First-principles data

formula, symmetry, system, method, remark, result
sapphire (aluminum oxide), -, complex of a carbon-on-aluminum substitution and a silicon-on-aluminum substitution, DFT (r2SCAN), C_Al–Si_Al(-3) has rearranged away from the named sites; the host may rearrange around C_Al–Si_Al(-3); the host may rearrange around C_Al(-3), binding energy (energy released on pairing) for C_{Al}³⁻ + Si_{Al}⁰ -> (C_{Al}–Si_{Al})³⁻ 3.45 eV
β-gallium(III) oxide, "C2/m, no. 12", complex of a germanium-on-gallium substitution and an indium-on-gallium substitution, hybrid DFT (HSE06), -, binding energy (energy released on pairing) for Ge_{Ga}⁺ + In_{Ga}⁰ -> (Ge_{Ga}–In_{Ga})⁺ 0.03 eV
polar orthorhombic hafnia, "Pca2₁, no. 29", complex of a magnesium-on-hafnium substitution and a silicon-on-hafnium substitution, hybrid DFT (HSE06), the host may rearrange around Mg_Hf–Si_Hf(0); the host may rearrange around Mg_Hf(0), binding energy (energy released on pairing) for neutral defects 1.66 eV
monoclinic ZrO2, P21/c, N on O's site next to interstitial H, hybrid DFT (HSE06), -, binding energy (energy released on pairing) for N_{O}⁺ + Hᵢ⁺ -> (N_{O}–Hᵢ)²⁺ 0.75 eV; binding energy (energy released on pairing) for N_{O}⁻ + Hᵢ⁺ -> (N_{O}–Hᵢ)⁰ 0.78 eV; binding energy (energy released on pairing) for N_{O}⁻ + Hᵢ⁻ -> (N_{O}–Hᵢ)²⁻ -0.16 eV